Computed values

crystal	symmetry	case	theory	remark	result	observed
B₂N₄Sr₃	Pm-3m, No. 221	-	DFT (r2SCAN)	-	E_hull 7 meV/atom; cohesive energy of the solid 5.38 eV/atom; D_calc 3.81 g cm⁻³	B2N4Sr3 (α, cubic, Im-3m): density 3.8 g/cm³ (calculated from X-ray cell)
B in place of Si at the interface of NiSi2(001) on Si(001)	-	1.69×10¹⁴ per cm²	hybrid DFT (HSE06)	a nearly equal site gives another shift; an idealized interface; the same calculation in r2SCAN failed its lab check	ΦBn 0.72 eV; ΦBp 0.43 eV	-
S₃Se₅W₄	P3m1, No. 156	+2.4% biaxial (0001) strain at constant perpendicular cell length	PET-OMAD-S+D3(BJ) (machine-learned potential)	-	total energy per atom referenced to zero strain 18.16 meV/atom; average in-plane stress (σxx + σyy)/2 (tensile > 0) 6.400 GPa	-
Nb3Au on Ga2AsP(001)	-	-	DFT (r2SCAN)	-	interface energy 0.55 J m-2	-
CeRbTe₂	R-3m, No. 166	-	r2SCAN+rVV10	-	E_hull 0.0 meV/atom; cohesive energy of the solid 4.21 eV/atom; D_calc 5.02 g cm⁻³; formation energy with SOC -1.657 eV/atom	-
Sn₂Ti	Fddd, No. 70	-	DFT (r2SCAN)	-	D_calc 7.038 g cm⁻³; mean nearest-neighbour distance 2.863 Å; unit-cell parameter a 5.679 Å; lattice parameter b 9.820 Å; lattice constant c 19.31 Å; mean distance d_avg of the 10 nearest atoms from the Ti site 2.895 Å	-
BiCs₄K₂P	P-6m2, No. 187	-	r2SCAN shifted to the HSE06 gap with spin–orbit coupling	-	calculated energy difference ΔE (absorption onset minus band gap) 0.33 eV; direct absorption onset at α = 10 μm⁻¹ 1.39 eV; linear absorption coefficient (direct transitions, 589 nm) 23 per μm; ideal solar cell efficiency η (thickness L = 0.5 μm, direct absorption) 7.5 %	-
Al₁₆Pt₇Zr₆	Fm-3m, No. 225	-	DFT (r2SCAN)	-	Bader partial charge averaged over Zr sites 1.19 e; Bader partial charge averaged over Pt sites -4.54 e; Bader partial charge averaged over Al sites 1.54 e	-
barite-type CaO₄S	Pnma, No. 62	-	DFT (r2SCAN)	-	abs(CQ) for S 0.645 MHz; highest-frequency S NQR line 0.326 MHz	-
Cs2WS4	Pnma	-	r2SCAN+rVV10	-	elastic constant C44 7.3 GPa; elastic constant C55 9.7 GPa; elastic constant C66 8.5 GPa	-
Li5AuCu4	Cmmm	-	DFT (r2SCAN)	without LO-TO splitting	highest-frequency Γ mode without LO–TO splitting 453 cm^-1	-
orthorhombic O₆Ta₂Zn	-	-	r2SCAN shifted to the HSE06 gap	-	RI at 589 nm (along a) 2.23; RI at 589 nm (along b) 2.16; index of refraction for c-polarized light (589 nm) 2.22	-